First-principles data

Calculations on ordered LaPd2Ga0.5Al1.5 [P-4m2] with r²SCAN yield a plasma frequency of 4.25 eV, a rms Fermi velocity of 4.45 ×10⁵ m/s, a resistivity times mean free path of 13.3 ×10⁻¹⁶ Ω m², a lowest plasma frequency of 2.56 eV, a highest plasma frequency of 4.88 eV and a resistivity times mean free path along best axis of 10.0 ×10⁻¹⁶ Ω m². Calculations on Ti3PdAl2C [Fd-3m] with r²SCAN yield a plasma frequency of 1.56 eV, a rms Fermi velocity of 1.14 ×10⁵ m/s and a resistivity times mean free path of 26.0 ×10⁻¹⁶ Ω m².